Formula  Space group  Functional  Remark  Result
rhombohedral HAsSe<sub>3</sub>  R-3  PBE+D3  -  volume of the conventional unit cell (hexagonal axes) 549.2 Å³; number of formula units Z 6
rhombohedral HgAl<sub>4</sub>Sb<sub>4</sub>S  R3m  DFT (r2SCAN)  -  conventional cell volume (hexagonal axes) 863.9 Å³; number of formula units Z 3
Cu3MnSe2S2  C2  DFT (r2SCAN)  -  volume of the conventional unit cell (16 atoms) 309.8 Å³
orthorhombic Ta<sub>6</sub>CP<sub>5</sub>  Amm2  DFT (PBEsol)  -  unit-cell volume (24 atoms) 396.3 Å³
monoclinic Ta<sub>3</sub>Te<sub>4</sub>S<sub>2</sub>  C2/m  r²SCAN+D4  -  unit cell volume 458.1 Å³; number of atoms in the cell 18; volume per atom 25.45 Å³
monoclinic GeSi<sub>2</sub>  C2/c  PET-OMAD-S (machine-learned potential)  -  unit cell volume 499.0 Å³; number of atoms in the cell 24
Cs2MgPbS4  I-42m  hybrid DFT (HSE06)  -  volume of the unit cell (16 atoms) 498.2 Å³; volume per atom 31.14 Å³
monoclinic InMgSiN<sub>3</sub>  Cc  DFT (r2SCAN)  -  unit-cell volume (Z = 4) 289.2 Å³; volume per atom 12.05 Å³
cotunnite HfO<sub>2</sub>  Pnma  r²SCAN+rVV10  -  unit cell volume 117.8 Å³; number of atoms in the cell 12
rhombohedral CaCu<sub>2</sub>Al  R-3m  DFT-LDA  -  unit cell volume (hexagonal axes, Z = 3) 218.1 Å³; volume per atom 18.18 Å³
trigonal BaSn<sub>2</sub>Br<sub>6</sub>  P-31m  HSE06+D3  -  unit cell volume (Z = 1) 332.5 Å³; volume per atom 36.94 Å³
AgLu2AsSe2  I-4m2  MS0  -  volume of the conventional unit cell (12 atoms) 357.6 Å³; volume per atom 29.80 Å³
GeSi3  P2/m  hybrid DFT (HSE06)  -  unit-cell volume 165.8 Å³; number of formula units Z 2
FeAl  Pm-3m  MS0  doubtful: the cells may be in different spin or electronic states, so their differences needn't come from the stated change  unit-cell volume 23.01 Å³; number of atoms in the cell 2
YPb2TaO6  Pmm2  MACE-MPA-0 (machine-learned potential)  -  volume of the unit cell (10 atoms) 161.9 Å³
monoclinic MnFe<sub>3</sub>  P2/m  DFT (PBEsol)  -  conventional cell volume (Z = 1) 43.09 Å³
monoclinic KV<sub>5</sub>S<sub>8</sub>  Cm  DFT (r2SCAN)  -  unit cell volume 512.4 Å³; number of atoms in the cell 28; volume per atom 18.30 Å³
triclinic C<sub>16</sub>H<sub>12</sub>N<sub>8</sub>Te<sub>2</sub>  P-1  HSE06+D3(BJ)  -  unit-cell volume (Z = 1) 417.0 Å³
Ba2LaRuO6  R-3, #148  MACE-MPA-0 (machine-learned potential)  not the ground state  unit cell volume (hexagonal axes, 30 atoms) 483.6 Å³; volume per atom 16.12 Å³
KZn4P3  Cmcm, #63  DFT (r2SCAN)  -  unit cell volume (32 atoms) 608.6 Å³
hexagonal VSn<sub>2</sub>  P6<sub>4</sub>22  DFT (PBEsol)  -  cell volume (Z = 3) 171.7 Å³
orthorhombic TiCu<sub>4</sub>Al  Cmmm  DFT (r2SCAN)  -  unit cell volume 151.8 Å³; number of atoms in the cell 12
NaCo2Si3  Cmcm, #63  r²SCAN+rVV10  -  unit-cell volume (24 atoms) 336.2 Å³
monoclinic Pb<sub>4</sub>Cd<sub>2</sub>S<sub>3</sub>Se<sub>3</sub>  C2/m  hybrid DFT (HSE06)  -  unit cell volume 622.9 Å³; number of atoms in the cell 24
tetragonal Au<sub>3</sub>Ge  I4/mmm  DFT (r2SCAN)  -  unit cell volume 141.7 Å³; number of formula units Z 2; volume per atom 17.71 Å³
cubic Fe<sub>7</sub>InCN  F-43m  SevenNet-l3i5 (machine-learned potential)  -  conventional cell volume (40 atoms) 441.2 Å³; volume per atom 11.03 Å³
hexagonal InSnSb  P6<sub>3</sub>mc  PET-OMAD-S (machine-learned potential)  -  conventional cell volume 173.7 Å³; number of atoms in the cell 6
cubic Na<sub>3</sub>As  Fm-3m  DFT (PBEsol)  -  conventional cell volume 353.9 Å³; number of atoms in the cell 16
tetragonal CaPtFeSi<sub>2</sub>  I-4m2  DFT-LDA  -  cell volume 154.8 Å³; number of formula units Z 2
InGaSbAs  P3m1  SevenNet-0 (machine-learned potential)  -  unit cell volume 119.3 Å³; number of atoms in the cell 4
CaCu2Ga2  P4/nmm  DFT (r2SCAN)  -  unit cell volume (Z = 2) 174.1 Å³
InAl2PAs2  Cm  DFT (PBEsol)  -  conventional cell volume (12 atoms) 283.2 Å³